{"compound": "HfRhIrAl", "space_group": "F-43m, No. 216", "system": "Ir-193 Moessbauer spectrometry", "method": "r2SCAN meta-GGA", "Ir isomer shift relative to Ir metal [mm/s]": 0.68, "Ir quadrupole splitting [mm/s]": 0.00}
{"compound": "Sc2IrZn16", "space_group": "R3m, No. 160", "system": "Ir-193 Moessbauer spectrometry", "method": "r2SCAN meta-GGA", "Ir isomer shift relative to Ir metal [mm/s]": -0.68}